First-principles data

evGW0@r²SCAN gives N3PSi2 [P21] an absorption edge at α = 10 μm⁻¹ of 3.872 eV, a reflectance R at λ = 589 nm of 20.13 %, a refractive index at 589 nm of 2.628, an extinction coefficient k at 589 nm of 0.000, a refractive index at 193 nm of 3.019 and an extinction coefficient k at 193 nm of 1.328.
In the lab, Kr (solid, Fm-3m) at ambient pressure shows a refractive index of 1.367 (at 589 nm, 67 K). HSE06+D3 predicts that krypton (Kr) [Fm-3m] (at 8 GPa) has an absorption edge at α = 10 μm⁻¹ of 10.15 eV, a reflectance R at λ = 589 nm of 5.581 %, a refractive index at 589 nm of 1.619, an extinction coefficient k at 589 nm of 0.000, a refractive index at 193 nm of 1.735 and an extinction coefficient k at 193 nm of 0.000.
HSE06+D3 gives SbOCl [P4/nmm] (on the lattice of SbOBr) an absorption edge at α = 10 μm⁻¹ of 4.386 eV, a reflectance R at λ = 589 nm of 15.88 %, a refractive index at 589 nm of 2.325, an extinction coefficient k at 589 nm of 0.000, a refractive index at 193 nm of 2.715 and an extinction coefficient k at 193 nm of 1.499.
r2SCAN gives AgCa2CuF2S2 [P-4m2] an absorption edge at α = 10 μm⁻¹ of 3.543 eV, a reflectance R at λ = 589 nm of 18.80 %, a refractive index at 589 nm of 2.526, an extinction coefficient k at 589 nm of 0.112, a refractive index at 193 nm of 1.979 and an extinction coefficient k at 193 nm of 1.174.
HSE06 gives AlGa4P5 [I-4m2] an absorption edge at α = 10 μm⁻¹ of 3.501 eV, a reflectance R at λ = 589 nm of 26.72 %, a refractive index at 589 nm of 3.140, an extinction coefficient k at 589 nm of 0.000 and an extinction coefficient k at 193 nm of 2.939.
HSE06 gives RaPtCl6 [R-3m] (+1.5% biaxial strain in the (0001) plane) an absorption edge at α = 10 μm⁻¹ of 3.619 eV, a reflectance R at λ = 589 nm of 11.97 %, a refractive index at 589 nm of 2.058, an extinction coefficient k at 589 nm of 0.000, a refractive index at 193 nm of 1.619 and an extinction coefficient k at 193 nm of 0.703.
r²SCANh gives Ga6InP4Sb3 [Cm] (+0.5% uniaxial strain along [010]) an absorption edge at α = 10 μm⁻¹ of 2.340 eV, a reflectance R at λ = 589 nm of 34.75 %, a refractive index at 589 nm of 3.849, an extinction coefficient k at 589 nm of 0.290, a refractive index at 193 nm of 1.414 and an extinction coefficient k at 193 nm of 2.863.
TPSS gives MgPb3S2SeTe [I4mm] an absorption edge at α = 10 μm⁻¹ of 1.560 eV, a reflectance R at λ = 589 nm of 45.53 %, a refractive index at 589 nm of 4.648, an extinction coefficient k at 589 nm of 1.495, a refractive index at 193 nm of 1.219 and an extinction coefficient k at 193 nm of 1.935.
HSE06 gives La7O12Y [Pm] an absorption edge at α = 10 μm⁻¹ of 5.379 eV, a reflectance R at λ = 589 nm of 12.87 %, a refractive index at 589 nm of 2.119, an extinction coefficient k at 589 nm of 0.000, a refractive index at 193 nm of 2.807 and an extinction coefficient k at 193 nm of 0.551.
r2SCAN gives K2PdSe2 [Cmc21] an absorption edge at α = 10 μm⁻¹ of 2.000 eV, a refractive index at 589 nm of 3.583, a refractive index at 193 nm of 1.602 and an extinction coefficient k at 193 nm of 0.977.
HSE06 gives MoN3Y [Ama2] an absorption edge at α = 10 μm⁻¹ of 2.894 eV, a reflectance R at λ = 589 nm of 24.79 %, a refractive index at 589 nm of 2.983, an extinction coefficient k at 589 nm of 0.000, a refractive index at 193 nm of 2.438 and an extinction coefficient k at 193 nm of 1.742.
M06-2X gives NaLiRaSnS4 [I-4] (on the lattice of NaLiRaSnSe4) an absorption edge at α = 10 μm⁻¹ of 5.753 eV, a reflectance R at λ = 589 nm of 9.815 %, a refractive index at 589 nm of 1.912, an extinction coefficient k at 589 nm of 0.000, a refractive index at 193 nm of 2.150 and an extinction coefficient k at 193 nm of 0.927.